Computed values

compound; space group; system; functional; remark; result; measured
Pd4Au3Ge; I4/mmm; -; r²SCAN; -; "EFG tensor eigenvalue Vzz for Pd -5.01 ×10²¹ V/m²; Pd quadrupolar asymmetry parameter ηQ 0.60; Pd quadrupolar coupling magnitude 80.0 MHz; highest-frequency Pd NQR line 22.6 MHz; EFG tensor eigenvalue Vzz for Ge -3.46 ×10²¹ V/m²; Ge quadrupolar asymmetry parameter ηQ 0.00"; -
monoclinic LaGaSe2 (lanthanum gallium selenide); C2; -; r2SCAN+rVV10; -; "mean Bader basin volume V_Bader of La 21.1 Å^3; mean Bader basin volume V_Bader of Ga 18.5 Å^3; mean Bader basin volume V_Bader of Se 29.4 Å^3"; -
triclinic BaNb2F12 (barium niobium fluoride); P1; -; r²SCAN; -; compression modulus 19 GPa; -
AuI; P42/ncm; -; r2SCAN-L; -; ΔHf -0.09 eV per atom; formation enthalpy 0 eV/atom (298 K)
monoclinic CsAcTiS4 (cesium actinium titanium sulfide); P2_1/m; -; r2SCAN+rVV10; -; ΔHf -1.96 eV per atom; -
Co5Ir2; C2/m; -; r²SCAN; -; magnetization M 1.66 μ_B/atom; -
orthorhombic TaNbTiN3 (tantalum niobium titanium nitride); Amm2; -; GGA-PBEsol; -; ΔHf -1.40 eV per atom; -
hexagonal Co-Ni-Cu compound Co3NiCu2 (11-20); P-6m2; film 6.2 angstroms in thickness; GGA-PBEsol; -; E_vac − EF 4.64 eV; -
Gd2Ti2O7 (110) grown on Ge (110); -; -; r2SCAN+rVV10 with HSE06 band edges; 4f levels left out; "valence band offset Ev(Gd2Ti2O7) − Ev(Ge) -3.67 eV; conduction band offset Ec(Gd2Ti2O7) − Ec(Ge) 0.153 eV"; -
orthorhombic CdZnAs2 (cadmium zinc arsenide); Pca2_1; -; r²SCAN; -; ΔHf -0.16 eV per atom; -
rhombohedral ScP2S6; R3; -; r2SCAN+rVV10; -; "max. phonon frequency 584 cm-1; arithmetic mean of the phonon frequencies 256 cm-1; Debye temperature θD from the average phonon frequency 491 K; width of the widest forbidden frequency range between phonon bands 116 cm-1; energy of zero-point lattice vibrations 47.6 meV per atom; constant-volume specific heat capacity at 298 K 0.643 J g⁻¹ K⁻¹"; -
monoclinic VTl2Br2Cl4; C2/m; -; r2SCAN+U+rVV10; -; conduction-band effective mass 4.50 m_0; -
film of In (101) on LaH2 (111); -; -; r2SCAN+rVV10; -; "work of separation per unit area 1.38 J/m^2; shortest nearest-neighbor distance across the interface 2.87 Å; contact potential difference (CPD) 1.41 eV"; -
monoclinic Ba6Si2HBr3; C2/m; -; r2SCAN+rVV10; -; conduction-band effective mass 0.50 m_0; -
Ba2LaZrO6; C2/m; -; PET-MAD-S 1.6 (machine-learned potential); -; lowest zone-center optical phonon frequency (negative if imaginary) 64.40 cm-1; -
cubic Mg-Ru-Ir-Ga compound MgRuIrGa; F-43m; -; HSE; -; lowest zone-center optical phonon frequency (negative if imaginary) 130.7 cm-1; -
monoclinic EuLiB3S6; Cc; -; r²SCAN; -; "E_hull 0.0 meV per atom; E_coh per atom 4.67 eV per atom; crystallographic density Dx 2.81 g/cm³"; -
orthorhombic La3AsS2; Immm; -; r2SCAN+rVV10; -; "intraband plasma frequency 4.71 eV; square root of the mean-square Fermi velocity 7.19 ×10⁵ m/s; ρ0λ product 16.3 ×10⁻¹⁶ Ω m²; ωp,min 4.53 eV; ωp,max 4.93 eV; ρλ product along the best axis 15.3 ×10⁻¹⁶ Ω m²"; -
tetragonal Ta-Fe-Ru compound TaFeRu2; P4/mmm; -; GGA-PBEsol; -; magnetization M 0.44 μ_B/atom; -
orthorhombic Sr6GeN2Se; Pmn2_1; temperature: 600, bands: hse06, carriers: holes, doping: 19; AMSET without the carriers' screening of phonons (r2SCAN's bands fitted to HSE06's, with spin-orbit coupling); -; "S (AMSET, p = 10¹⁹ cm⁻³, T = 600 K) 383 μV/K; AMSET-calculated p-type power factor maximized over carrier concentration at 600 K 4.1 μW/(cm K²); AMSET best-axis power factor S²σ at optimal hole doping at 600 K 4.4 μW/(cm K²); p-type power factor anisotropy at 600 K (AMSET, best-axis peak over worst-axis value at the same doping) 1.1; figure of merit zT at 600 K and optimal hole doping, using an assumed value of κl 0.21"; -
monoclinic BeZnCdTe3 (beryllium zinc cadmium telluride); Cc; -; HSE; -; conduction-band effective mass 0.14 m_0; -
trigonal Ge3SiO8; P3_221; -; HSE; -; "calculated smallest direct gap 5.88 eV; calculated Eg (with SOC) 5.85 eV"; -
Ba6RhPd2Pt; R3; -; r²SCAN; metallic, and in good metals electrons carry most of the heat; "ratio of bulk to shear moduli (K/G) 2.69; compressional wave velocity 2.60 km s⁻¹; shear wave velocity 1.30 km s⁻¹; Debye-averaged speed of sound 1.46 km s⁻¹; ΘD 128 K; glass limit of κ_lat 0.25 W/(m K)"; -
tetragonal Al6PAs5; P-4m2; neutral vacant aluminum site (site 3 of 3), 48-atom supercell; revTPSS; doubtful: the cell, or its vacuum, may be too small for this result; calculated max. energy gap near EF 0.778 eV; -